compound & space group & theory & result \\
\hline
LaB$_5$O$_9$ & P2$_1$/c, monoclinic & r²SCAN & main component V$_{zz}$ of the EFG tensor at La -8.99 ×10²¹ V/m²; EFG asymmetry (La) 0.88; magnitude of C$_Q$(La) 44.8 MHz; highest nuclear quadrupole resonance frequency of lanthanum 8.79 MHz \\
Ba$_2$Mg$_6$ZnGa & R$\bar{3}$m, rhombohedral & r²SCAN & main component V$_{zz}$ of the EFG tensor at Ga -0.47 ×10²¹ V/m²; EFG asymmetry (Ga) 0.00; magnitude of C$_Q$(Ga) 1.96 MHz; highest nuclear quadrupole resonance frequency of gallium 0.981 MHz \\
Ni$_3$PdGe$_4$ & Pm, monoclinic & r²SCAN & main component V$_{zz}$ of the EFG tensor at Pd 3.26 ×10²¹ V/m²; EFG asymmetry (Pd) 0.54; magnitude of C$_Q$(Pd) 52.0 MHz; highest nuclear quadrupole resonance frequency of palladium 14.8 MHz \\
KTlCdCl$_4$ & P2$_1$/m, monoclinic & r²SCAN+rVV10 & main component V$_{zz}$ of the EFG tensor at K -1.03 ×10²¹ V/m²; EFG asymmetry (K) 0.86; magnitude of C$_Q$(K) 1.50 MHz; highest nuclear quadrupole resonance frequency of potassium 0.836 MHz; main component V$_{zz}$ of the EFG tensor at Tl -4.52 ×10²¹ V/m²; EFG asymmetry (Tl) 0.99 \\
BaLuCuTe2Se & Cmcm & r²SCAN+rVV10 & main component V$_{zz}$ of the EFG tensor at Te 9.49 ×10²¹ V/m²; EFG asymmetry (Te) 0.03; main component V$_{zz}$ of the EFG tensor at Se 8.72 ×10²¹ V/m²; EFG asymmetry (Se) 0.43 \\
Sr$_2$NiRh$_3$Sb$_4$ & P$\bar{4}$m2, tetragonal & r²SCAN & main component V$_{zz}$ of the EFG tensor at Sr 1.17 ×10²¹ V/m²; EFG asymmetry (Sr) 0.67; magnitude of C$_Q$(Sr) 8.64 MHz; highest nuclear quadrupole resonance frequency of strontium 1.39 MHz; main component V$_{zz}$ of the EFG tensor at Ni -0.34 ×10²¹ V/m²; EFG asymmetry (Ni) 0.00 \\
KAgUTe3 & Cmcm & r²SCAN+rVV10 & main component V$_{zz}$ of the EFG tensor at K 0.091 ×10²¹ V/m²; EFG asymmetry (K) 0.96; magnitude of C$_Q$(K) 0.133 MHz; highest nuclear quadrupole resonance frequency of potassium 0.076 MHz; main component V$_{zz}$ of the EFG tensor at Ag -1.68 ×10²¹ V/m²; EFG asymmetry (Ag) 0.20 \\
LaAu$_2$Sn$_2$ & P2$_1$/m, monoclinic & r²SCAN & main component V$_{zz}$ of the EFG tensor at La 2.92 ×10²¹ V/m²; EFG asymmetry (La) 0.23; magnitude of C$_Q$(La) 14.5 MHz; highest nuclear quadrupole resonance frequency of lanthanum 3.10 MHz \\
Hf$_2$PdSb$_3$ & P$\bar{4}$m2, tetragonal & r²SCAN & main component V$_{zz}$ of the EFG tensor at Hf -1.72 ×10²¹ V/m²; EFG asymmetry (Hf) 0.62; magnitude of C$_Q$(Hf) 140 MHz; highest nuclear quadrupole resonance frequency of hafnium 28.9 MHz; main component V$_{zz}$ of the EFG tensor at Pd 9.11 ×10²¹ V/m²; EFG asymmetry (Pd) 0.00 \\
Na$_3$SiO$_3$(OH)·H$_2$O & P2$_1$/c, monoclinic & r²SCAN & main component V$_{zz}$ of the EFG tensor at Si 3.17 ×10²¹ V/m²; EFG asymmetry (Si) 0.49 \\
In$_2$O$_3$ & R$\bar{3}$, rhombohedral & r²SCAN & main component V$_{zz}$ of the EFG tensor at O -4.45 ×10²¹ V/m²; EFG asymmetry (O) 0.37; magnitude of C$_Q$(O) 2.76 MHz; highest nuclear quadrupole resonance frequency of oxygen 0.806 MHz \\
PbNiCr2O8 & P-3m1 & r²SCAN+U & main component V$_{zz}$ of the EFG tensor at Pb -28.6 ×10²¹ V/m²; EFG asymmetry (Pb) 0.00; main component V$_{zz}$ of the EFG tensor at Ni -0.158 ×10²¹ V/m²; EFG asymmetry (Ni) 0.00; magnitude of C$_Q$(Ni) 0.620 MHz; highest nuclear quadrupole resonance frequency of nickel 0.310 MHz \\